Within DFT (PBEsol), Al5C3N in P63mc is found to have a cell volume of 203.7 Å³, a number of atoms in the cell of 18 and a volume per atom of 11.32 Å³.
Within r2SCAN+rVV10, C13H9Cl2N5O2S in P-1 is found to have a cell volume (64 atoms) of 716.8 Å³.
LiSbOSe in R3m was studied in DFT (PBEsol), where its cell volume (hexagonal axes) equals 203.0 Å³ and its number of atoms in the cell equals 12.
Rb3Y(BO3)2 in P-3m1 was studied in r2SCAN+rVV10, where its cell volume equals 188.6 Å³ and its number of atoms in the cell equals 12.
Within DFT-LDA, KTaO3 in Pm-3m is found to have a cell volume of 61.86 Å³ and a number of formula units Z of 1.
Within hybrid DFT (HSE06), Rb2SiH6 in Fm-3m is found to have a cell volume of 540.9 Å³ and a number of atoms in the cell of 36.
Within DFT (r2SCAN), GaZr3N5 in P63/mmc is found to have a cell volume of 234.5 Å³ and a number of atoms in the cell of 18.
La2Rh2Sn in P4/mbm was studied in DFT (r2SCAN), where its cell volume (10 atoms) equals 232.7 Å³.
Within EAM (force field), PtNi2Cu3 in P-6m2 is found to have a cell volume of 71.52 Å³ and a number of formula units Z of 1.
NaBiO2 in I41/amd was studied in DFT (r2SCAN), where its cell volume (Z = 4) equals 234.9 Å³ and its volume per atom equals 14.68 Å³.
CeAm2O6 in P-3m1 was studied in DFT (r2SCAN), where its cell volume (Z = 1) equals 118.2 Å³.
Within DFT (r2SCAN), Hf3Ta2Ge3C in P63/mcm is found to have a cell volume (18 atoms) of 289.1 Å³.